formula & space group & theory & E_onset (α = 10 μm⁻¹) [eV] & reflectance R at λ = 589 nm [%] & n at 589 nm & imaginary refractive index (589 nm) & n at 193 nm & imaginary refractive index (193 nm) \\
\hline
tetragonal CuYS2 & P-4m2 & WC & 2.229 & 32.44 & 3.620 & 0.296 & 1.962 & 1.845 \\
monoclinic LuAlTa2O8 & P2 & PBE0 & 6.631 & 12.25 & 2.077 & 0.000 & 2.787 & 0.033 \\